With r2SCAN+rVV10, we obtain for monoclinic O12Pb5Sr2 (C2/m) a density of 7.35 g/cm^3, a formation energy with respect to competing phases of 102 meV per atom and an E_coh of 4.27 eV/atom.

Calculations on Rb2KAuSe2 (R3m) with DFT-PBEsol yield a density of 4.38 g/cm^3.

With DFT-r2SCAN, we obtain for tetragonal CsIr2SbSn (I4mm) a density of 8.79 g/cm^3, a formation energy with respect to competing phases of 50 meV per atom, an E_coh of 4.45 eV/atom and a density of states at the Fermi level of 0.23 per eV per atom.

Calculations on Li2BeGeO4 (I-4) with DFT-r2SCAN yield a density of 3.56 g/cm^3, a formation energy with respect to competing phases of 18 meV per atom and an E_coh of 5.13 eV/atom.

Calculations on orthorhombic FeLi2Te2 (Ibam) with DFT-r2SCAN yield a density of 4.69 g/cm^3, a formation energy with respect to competing phases of 57 meV per atom and an E_coh of 3.19 eV/atom.

With r2SCAN+rVV10, we obtain for RbSnSb (P63mc) a density of 4.73 g/cm^3, a formation energy with respect to competing phases of -39 meV per atom and an E_coh of 2.79 eV/atom.

Calculations on monoclinic Eu2NO3P (C2/m) with r2SCAN+rVV10 yield a density of 7.10 g/cm^3, a formation energy with respect to competing phases of 34 meV per atom and an E_coh of 5.72 eV/atom.

Calculations on ClNa with DFT-PBEsol yield a density of 2.217 g/cm^3, an average nearest-neighbor distance of 2.797 Å, a cell parameter a of 5.595 Å and an average distance from the Cl site to its 6 nearest neighbors of 2.797 Å. As measured, it has a density of 2.16 g/cm³ (face-centred cubic) and a = 5.64 Å (cubic).

Calculations on orthorhombic CCo2 (Pnnm) with DFT-PBE yield a density of 7.90 g/cm^3, a formation energy with respect to competing phases of 105 meV per atom, an E_coh of 5.86 eV/atom and a density of states at the Fermi level of 0.93 per eV per atom. Experiment gives CCo2 (Pnnm) a density of 7.67 g/cm³ (X-ray density).

Calculations on tetragonal AcPd2 (I4_1/amd) with DFT-r2SCAN yield a density of 9.93 g/cm^3, a formation energy with respect to competing phases of 50 meV per atom, an E_coh of 4.69 eV/atom and a density of states at the Fermi level of 0.53 per eV per atom.

Calculations on orthorhombic CuS2 (Pnma) (no spin) with DFT-r2SCAN yield a density of 3.73 g/cm^3, an E_coh of 3.37 eV/atom and a density of states at the Fermi level of 0.42 per eV per atom. As measured, CuS2 (pyrite type, Pa-3) has a density of 4.24 g/cm³.

Calculations on trigonal NWZr (P3m1) with DFT-PBEsol yield a density of 11.67 g/cm^3, an average nearest-neighbor distance of 2.153 Å, a cell parameter a of 3.131 Å, a unit-cell parameter c of 4.843 Å and an average distance from the N site to its 6 nearest neighbors of 2.171 Å.

Calculations on tetragonal Cl3FeOZn (P-4m2) with r2SCAN+U+rVV10 yield a density of 3.13 g/cm^3 and a formation energy with respect to competing phases of 42 meV per atom.

With DFT-r2SCAN, we obtain for hexagonal BLi (P6/mmm) a density of 1.18 g/cm^3, an E_coh of 4.07 eV/atom and a density of states at the Fermi level of 0.19 per eV per atom.

With r2SCAN+rVV10, we obtain for SbP6Cl3 (P31m) a density of 2.76 g/cm^3, a formation energy with respect to competing phases of 96 meV per atom and an E_coh of 3.14 eV/atom.

With DFT-r2SCAN, we obtain for cubic CHoRh3 (Pm-3m) a density of 11.38 g/cm^3, a formation energy with respect to competing phases of 18 meV per atom and a density of states at the Fermi level of 0.09 per eV per atom.

With DFT-r2SCAN, we obtain for orthorhombic AcGaGeO5 (Pbam) a density of 7.43 g/cm^3, a formation energy with respect to competing phases of 55 meV per atom and an E_coh of 5.59 eV/atom.

Calculations on Ba3Ho4O9 (R32) with DFT-HSE06 yield a density of 7.53 g/cm^3 and a formation energy with respect to competing phases of 14 meV per atom.

Calculations on monoclinic AlCsTe4Zn2 (P2) with DFT-PBE yield a density of 4.06 g/cm^3, a formation energy with respect to competing phases of 32 meV per atom and an E_coh of 2.61 eV/atom.

With DFT-r2SCAN, we obtain for tetragonal Ir2Mn6N (I4/mmm) a density of 10.47 g/cm^3, a formation energy with respect to competing phases of 49 meV per atom, an E_coh of 4.66 eV/atom and a density of states at the Fermi level of 0.57 per eV per atom.

With DFT-r2SCAN, we obtain for cubic Br6Cs2Ni (Fm-3m) a density of 4.39 g/cm^3, a formation energy with respect to competing phases of 49 meV per atom and an E_coh of 2.71 eV/atom.

Calculations on cubic LaPo (Fm-3m) with r2SCAN+rVV10 yield a density of 8.00 g/cm^3, a formation energy with respect to competing phases of -68 meV per atom, an E_coh of 4.82 eV/atom and a density of states at the Fermi level of 0.77 per eV per atom.

Calculations on NbSbO4 (Cc) with r2SCAN+rVV10 yield a density of 5.71 g/cm^3 and an E_coh of 5.84 eV/atom. Experimentally, NbSbO4 (stibiocolumbite, Pna21) has a density of 5.68 g/cm³ (calculated from unit cell, X-ray).

With DFT-PBE, we obtain for Sb2O3 (Fd-3m) a density of 5.00 g/cm^3, a formation energy with respect to competing phases of -82 meV per atom and an E_coh of 4.23 eV/atom. In the lab, Sb2O3 (Fd-3m) shows a density of 5.58 g/cm³ (senarmontite). In the lab, Sb2O3 (phase not stated) shows a cohesive energy of 4.14 eV per atom (heats of formation).

With r2SCAN+U, we obtain for perovskite GdMnO3 a density of 7.41 g/cm^3 and a formation energy with respect to competing phases of -60 meV per atom.

With DFT-PBEsol, we obtain for tetragonal Ag7Tc2Ti3 (P4/mmm) a density of 9.44 g/cm^3 and a density of states at the Fermi level of 0.38 per eV per atom.

With DFT-r2SCAN, we obtain for tetragonal AsPd8Sn2 (P4/mmm) a density of 10.89 g/cm^3, a formation energy with respect to competing phases of -5 meV per atom, an E_coh of 4.33 eV/atom and a density of states at the Fermi level of 0.41 per eV per atom.

With DFT-r2SCAN, we obtain for hexagonal Co3LiMn3P4 (P-6m2) a density of 5.95 g/cm^3, an E_coh of 4.16 eV/atom and a density of states at the Fermi level of 0.377 per eV per atom.

Calculations on monoclinic C3N5Ta3Zr4 (Cm) with DFT-r2SCAN yield a density of 9.07 g/cm^3, a formation energy with respect to competing phases of 49 meV per atom, an E_coh of 7.58 eV/atom and a density of states at the Fermi level of 0.19 per eV per atom.

With DFT-r2SCAN, we obtain for hexagonal BaNa2 (P6_222) a density of 2.07 g/cm^3, a formation energy with respect to competing phases of 82 meV per atom, an E_coh of 1.34 eV/atom and a density of states at the Fermi level of 0.90 per eV per atom.

With DFT-PBE, we obtain for cubic AcNaTe2 (Fm-3m) a density of 6.47 g/cm^3 and an E_coh of 3.67 eV/atom.

Calculations on hexagonal EuH3O3 with r2SCAN+rVV10 yield a density of 5.38 g/cm^3, a formation energy with respect to competing phases of -19 meV per atom and an E_coh of 4.45 eV/atom. Experiment gives it a density of 5.37 g/cm³.